Simulation summary

- bismuth sulfide bromide in Pnma: the Wannier-Mott model (on r2SCAN's masses and permittivity) radius of the exciton by the Wannier-Mott model 12.8 Å, binding energy of the exciton by the Wannier-Mott model 0.071 eV
- Ca<sub>2</sub>HgAsP in Cmc2<sub>1</sub>: the Wannier-Mott model (on r2SCAN's masses and permittivity) radius of the exciton by the Wannier-Mott model 50.8 Å, binding energy of the exciton by the Wannier-Mott model 0.014 eV